DFT results

crystal	symmetry	system	theory	remark	result
Sb₃Se₄	C2/m	(201̄)-oriented surface, Se-terminated, with Sb, Se and Sb beneath	r2SCAN+rVV10	-	Δz of surface Se (positive away from the slab center) -0.89 Å
Cu₂GaAlSe₄	I4̄2m	substitutional Mg on the Al site, in the growth regime where the defect forms most readily	r2SCAN with HSE06 band edges	further charges may be stable	defect formation energy ΔH_D,q (q = -1, E_F = E_V) 0.75 eV